Simulation summary

PET-OMat-S (machine-learned potential) gives Ga2Ag5 [P-1, no. 2] a volume of the conventional unit cell of 123.3 Å³ and a number of formula units Z of 1.
r2SCAN gives SrIn2P2 [P63/mmc] a unit-cell volume (Z = 2) of 264.1 Å³.
PBE gives LiCsS [P63/mmc, no. 194] a volume of the unit cell (6 atoms) of 169.5 Å³ and a volume per atom of 28.26 Å³.
r2SCAN predicts that Co7Ge3 [C2/m, no. 12] has a conventional cell volume (Z = 2) of 230.4 Å³.
MACE-MPA-0+D3(BJ) (machine-learned potential) predicts that Ca2SrTe3 [P-3m1, no. 164] has a unit cell volume (Z = 1) of 196.6 Å³.
PBEsol predicts that Ga2AlP2Sb [P3m1] has a cell volume V (6 atoms) of 137.4 Å³.
r2SCAN predicts that IrCuO2 [C2/m, no. 12] has a unit-cell volume of 1055 Å³, a number of formula units Z of 24 and a volume per atom of 10.99 Å³.
PET-OMAD-S (machine-learned potential) predicts that LaInCu2O4 [P2/m] has a unit cell volume (Z = 1) of 125.2 Å³.
r2SCAN gives InAgSe2 [C2/m, no. 12] a volume of the unit cell (Z = 2) of 221.7 Å³.
r²SCAN+rVV10 predicts that Hf3Te4 [P63/m] has a cell volume (Z = 2) of 403.6 Å³.
r²SCAN+rVV10 gives Ge2TeI2 [R-3m, no. 166] a unit cell volume (hexagonal axes, 15 atoms) of 475.9 Å³.
r²SCAN+rVV10 gives Rb2HgPdCl6 [I4/mmm] a unit-cell volume of 556.8 Å³ and a number of atoms in the cell of 20.
PBE gives Cu2B2S3 [P31m, no. 157] a unit-cell volume of 211.4 Å³, a number of formula units Z of 2 and a volume per atom of 15.10 Å³.
r2SCAN gives GaAl3CdZnO8 [P-1, no. 2] a cell volume V of 143.1 Å³, a number of formula units Z of 1 and a volume per atom of 10.22 Å³.
r2SCAN gives Cr4B [Cmcm, no. 63] a unit-cell volume (20 atoms) of 219.2 Å³.
r²SCAN+rVV10 gives NiPtS2Cl2 [R-3m] a unit cell volume (hexagonal axes, Z = 3) of 358.7 Å³.